At the r²SCAN level, YRhAl11 in C2/m shows an interband ε2 (3 eV) of 17 and an interband ε2 (5 eV) of 5.7.
At the r²SCAN level, monoclinic BaSr₈Au₄ in C2/m shows a magnetisation of 0.009 T and a spin polarisation at Fermi level of 3 %.
According to r²SCAN with spin–orbit coupling, conduction-band electrons in beta-ZnC₂O₄ has a Seebeck coefficient at 300 K (doping 1e+18 per cm³) of -745 μV/K, a Seebeck coefficient at 300 K (doping 1e+19 per cm³) of -547 μV/K, a Seebeck coefficient at 300 K (doping 1e+20 per cm³) of -350 μV/K and a Seebeck coefficient at 300 K (doping 1e+21 per cm³) of -164 μV/K.
At the r²SCAN with spin–orbit coupling level, conduction-band electrons in post-aragonite SrCO₃ in Pmmn shows a Seebeck coefficient at 900 K (doping 1e+18 per cm³) of -876 μV/K, a Seebeck coefficient at 900 K (doping 1e+19 per cm³) of -677 μV/K, a Seebeck coefficient at 900 K (doping 1e+20 per cm³) of -479 μV/K and a Seebeck coefficient at 900 K (doping 1e+21 per cm³) of -280 μV/K.
According to r²SCAN+rVV10, tetragonal Ag₂(NH₃)₄SO₄ in P-42₁c has a mean electron mass of 0.86 m_e.
According to GGA-PBEsol, the tetragonal LaRu₂SiAs (100) surface in I4mm (10.5 Å thick layer) has a surface energy of 1.96 J/m2.
According to r²SCAN+rVV10, KYPuCl6 in P-31c has a distance to the next valence band of its spin of 0.00 eV.
At the GGA-PBEsol level, NiZnAl2 in P42/mnm shows a bulk modulus of 114 GPa.